GFN1-xTB (tight binding) gives zinc-blende aluminum phosphide a volume of the conventional unit cell (Z = 4) of 172.0 Å³.
HSE06+D3(BJ) predicts that AsSF in P21 has a unit cell volume (Z = 2) of 114.1 Å³.
r²SCAN+rVV10 predicts that tetragonal protactinium diantimonide in P4/nmm, No. 129 has a volume of the conventional unit cell (Z = 2) of 162.2 Å³.
GGA-PBEsol gives monoclinic SbP₅ in Cm, No. 8 a unit-cell volume of 226.4 Å³, a number of formula units Z of 2 and a volume per atom of 18.87 Å³.
r²SCAN+D4 predicts that rhombohedral H₃SBr in R3m, No. 160 has a cell volume (hexagonal axes) of 226.3 Å³ and a number of formula units Z of 3.
HSEsol gives monoclinic Na₆H₂ClF₃ in Cm, No. 8 a cell volume (24 atoms) of 341.5 Å³.
DFT-LDA predicts that hexagonal Ag₅Zn in P6̄m2, No. 187 has a unit cell volume (6 atoms) of 94.05 Å³.
r²SCAN+rVV10 predicts that orthorhombic TlThCl₅ in Immm, No. 71 has a unit-cell volume of 559.9 Å³, a number of atoms in the cell of 14 and a volume per atom of 39.99 Å³.
GGA-PBEsol predicts that monoclinic ordered Sr₀.₅Ca₀.₅P₂ in C2, No. 5 has a cell volume of 254.8 Å³ and a number of atoms in the cell of 12.
r²SCAN+D4 gives pyrochlore La2Hf2O7 in Fd-3m a unit cell volume of 1243 Å³, a number of atoms in the cell of 88 and a volume per atom of 14.13 Å³.
r²SCAN gives hexagonal RhSeF in P6₃mc, No. 186 a volume of the conventional unit cell of 103.2 Å³ and a number of atoms in the cell of 6.
r²SCAN gives monoclinic Mn₈FeGe₇N₁₆ in P2, No. 3 a unit cell volume (Z = 1) of 371.8 Å³.
GGA-PBE predicts that YInN2 in P4/mmm has a unit cell volume (Z = 1) of 56.05 Å³.
r²SCAN+D3(BJ) gives monoclinic InGaAl₄Te₆ in Cm, No. 8 a unit cell volume of 773.0 Å³, a number of formula units Z of 2 and a volume per atom of 32.21 Å³.
MACE-MPA-0 (machine-learned potential) predicts that rhombohedral NaGdSSe in R3m, No. 160 has a cell volume (hexagonal axes, Z = 3) of 300.9 Å³ and a volume per atom of 25.07 Å³.
GGA-PBE gives magnesium oxide a cell volume of 76.99 Å³, a number of formula units Z of 4 and a volume per atom of 9.623 Å³.